We ran r2SCAN meta-GGA on Co₃Ge (space group Fm-3m, cubic) and found that its unscreened plasma energy of free electrons is 6.43 eV, its lowest plasmon is 18.10 eV, its sunlight absorbed by an opaque piece is 40 %, its daylight through a 10 nm film is 21 % and its mean interband ε2 from 800 to 2500 nm is 9.1.
We ran r2SCAN meta-GGA on Sr₄SnO₅ (space group P2₁, monoclinic) and found that its density is 5.31 g/cm³, its energy above competing phases is 46 meV/atom and its cohesive energy is 5.13 eV/atom.
When Na₃Ce₂MnSe₆ (space group C2/m, monoclinic) is calculated with r2SCAN+rVV10, the field gradient Vzz (Mn) is 0.38 ×10²¹ V/m², the field gradient's asymmetry (Mn) is 0.17, the quadrupole coupling size (Mn) is 3.04 MHz and the highest NQR line (Mn) is 0.908 MHz.
We ran r2SCAN meta-GGA on Ti₇Ni₆ (space group R-3m, rhombohedral) and found that its formation energy is -0.3 eV per atom.